DFT results

| Compound | Symmetry | System | Method | Remark | Result |
|---|---|---|---|---|---|
| InScSe3 | Cmc21 | - | r²SCAN+rVV10 and r²SCAN | - | αh 1.64; h⁺ polaron binding energy 41 meV; average longitudinal optical (LO) phonon energy 24 meV |
| zircon-type YAsO4 | I41/amd | - | BEEF-vdW | - | calculated electronic band gap 4.0 eV |
| In2Na2SeS3 | C2 | - | r²SCAN+rVV10 | - | formation enthalpy -1.0 eV per atom |
| cubic perovskite SrSiO3 | - | Eu-for-Sr substitution | r²SCAN with HSE06 band edges | - | number of unpaired electrons per defect of charge +1 6; number of unpaired electrons per defect of charge 0 7 |
| UThO4 | R-3m | - | r²SCAN+U shifted to the HSE06 gap | - | static index of refraction (electronic only) 2.13; high-frequency dielectric constant 4.55; 589 nm refractive index 2.20; Δn(λ → ∞) 0.044; optical anisotropy Δn (589 nm) 0.068; E_onset (direct absorption, α = 1/μm) 2.60 eV |
| Zn2AuPd | Pmma | - | r2SCAN meta-GGA | - | mean atoms-in-molecules (AIM) basin volume for Pd 17.0 Å^3; mean atoms-in-molecules (AIM) basin volume for Au 19.7 Å^3; mean atoms-in-molecules (AIM) basin volume for Zn 11.3 Å^3 |
| SnMnO3 | R-3 | lattice fixed to that of MgSnO3 | HSE06 hybrid DFT | - | magnetic moment per atom 1.0 μB per atom |
| TiSnO4 | Cmmm | - | r²SCAN+U | - | ρ 5.66 g/cm³; energy relative to competing phases 20 meV/atom |
| V2CoPtH | P4/mmm | - | r2SCAN meta-GGA | - | Vzz(V) -2.22 ×10²¹ V/m²; EFG asymmetry parameter η at the V site 0.59; V quadrupolar coupling magnitude 2.79 MHz; highest pure quadrupole resonance frequency of vanadium 0.575 MHz; Vzz(Co) 4.90 ×10²¹ V/m²; EFG asymmetry parameter η at the Co site 0.32 |
| CuSrAs | P63/mmc | positive charge carriers (holes) | HSE06+SOC | - | Seebeck coefficient at 900 K and a carrier concentration of 1e+18 cm⁻³ 170 μV/K; Seebeck coefficient at 900 K and a carrier concentration of 1e+19 cm⁻³ 267 μV/K; Seebeck coefficient at 900 K and a carrier concentration of 1e+20 cm⁻³ 158 μV/K |
| IrCa2Si | R3m | - | r²SCAN+rVV10 | - | Drude plasma frequency 4.40 eV; root mean square (RMS) electron velocity on the Fermi surface 5.37 ×10⁵ m/s; product of resistivity and mean free path 14.5 ×10⁻¹⁶ Ω m²; smallest intraband plasma frequency 2.92 eV; maximum plasma energy ħω_p 4.98 eV; ρ0λ along the best axis 11.8 ×10⁻¹⁶ Ω m² |
| InPd8Se2 | Cm | - | r2SCAN meta-GGA | - | density of electronic states at εF 0.44 per eV per atom |
| Ni2In-type EuH2 | - | - | r2SCAN meta-GGA | - | Drude plasma frequency 1.05 eV; root mean square (RMS) electron velocity on the Fermi surface 2.87 ×10⁵ m/s; product of resistivity and mean free path 130 ×10⁻¹⁶ Ω m²; smallest intraband plasma frequency 0.81 eV; maximum plasma energy ħω_p 1.16 eV; ρ0λ along the best axis 111 ×10⁻¹⁶ Ω m² |
| CdAg2SiS4 | Pmn21 | In-for-Cd substitution | HSE06 hybrid DFT | further charges may be stable | (+/-) transition level above the valence band 1.79 eV; (+/-) transition level below the conduction band 0.41 eV |
| Co3CuAl4 | P2/m | +3.6% uniaxial strain along [001], other dimensions held | PBEsol+DMFT | - | largest lasting magnetic moment of any d shell in the paramagnetic regime 0.228 μ_B; instantaneous d-shell moment (maximum over sites) 1.365 μ_B; quasiparticle mass enhancement factor m*/mb 1.410 |
| MgBiSe2I | C2/m | - | r²SCAN+rVV10 shifted to the HSE06 gap | - | principal refractive index at 589 nm (axis inclined 36° to c) 3.00; n (λ = 589 nm, E at 38° to a) 3.40; n (E ∥ b, λ = 589 nm) 3.41 |
| La2RuAl | Cm | - | r2SCAN meta-GGA | - | formation enthalpy -0.4 eV per atom |
| SnMgNd2O6 | P21/c | - | r2SCAN meta-GGA | without LO-TO splitting | highest phonon wavenumber at q = 0 (without LO–TO splitting) 652 cm-1 |
| interface of In0.25Ga0.75As with In0.375Al0.4375Ga0.1875As0.75P0.25, (001) orientation, at the in-plane lattice constant of InP | - | - | HSE06+SOC | - | CBO (In0.375Al0.4375Ga0.1875As0.75P0.25 − In0.25Ga0.75As) 0.497 eV; VBO (In0.25Ga0.75As − In0.375Al0.4375Ga0.1875As0.75P0.25) 0.334 eV; calculated energy gap of In0.25Ga0.75As 0.609 eV; calculated energy gap of In0.375Al0.4375Ga0.1875As0.75P0.25 1.44 eV |
| OsFr4O6 | R-3c | - | r2SCAN meta-GGA | - | avg. Bader charge (Fr) 0.89 e; avg. Bader charge (Os) 2.90 e; avg. Bader charge (O) -1.08 e |
| V5KTe8 | C2/m | - | r²SCAN+rVV10 | - | formation enthalpy -0.6 eV per atom |
| ZnGe2F6 | C2/c | - | r²SCAN+rVV10 | without LO-TO splitting | highest phonon wavenumber at q = 0 (without LO–TO splitting) 582 cm-1 |
| C6H2Br2N2O | P212121 | at 4 GPa | HSE12s | - | calculated electronic band gap 2.4 eV |
| AlBa3O4 | I4/mcm | - | r2SCAN meta-GGA | - | modulus of rigidity (G) 40 GPa; elastic modulus 102 GPa |